Computed values

monoclinic CaAsO₂Br (P2₁/m, No. 11) | r2SCAN | ΔE(VB1–VB2): 0.77 eV